Computed values

According to r2SCAN, Sc2PdPt [P4/mmm] has a cell volume V of 71.20 Å³ and a number of formula units Z of 1.